First-principles data

Q: What does r2SCAN+rVV10 give for monoclinic RbInPu<sub>2</sub>Br<sub>8</sub> [P2/m]?
A: The electron density-of-states effective mass is 17 m0, the electron effective density of states (Nc) at 300 K is 1.8e+21 cm^-3, the energy of the next same-spin conduction band above the lowest conduction band is 0.00 eV, the density-of-states mass m<sub>d</sub>* for holes is 27 m0, the 300 K effective density of valence-band states N<sub>V</sub> is 3.6e+21 cm^-3 and the splitting between the top valence band and the next same-spin band is 0.00 eV.

Task: estimate the PBE0 result for α-BiNbO<sub>4</sub>.
Answer: electronic dielectric constant 5.04

Q: What does DFT-r2SCAN give for cubic ScZrNiCu [F-43m]?
A: The reflectance at a wavelength of 450 nm is 40 %, the reflectance at a wavelength of 550 nm is 44 %, the reflectance at a wavelength of 633 nm is 41 % and the reflectance at a wavelength of 650 nm is 42 %.

Q: What does DFT-r2SCAN give for cubic NbMnRu<sub>2</sub> [Fm-3m]?
A: The interband part of Im ε(ω) at a photon energy of 0.5 eV is 55, the interband part of Im ε(ω) at a photon energy of 0.75 eV is 37, the interband part of Im ε(ω) at a photon energy of 1 eV is 28, the interband part of Im ε(ω) at a photon energy of 1.25 eV is 30, the interband part of Im ε(ω) at a photon energy of 1.5 eV is 33 and the interband part of Im ε(ω) at a photon energy of 2 eV is 31.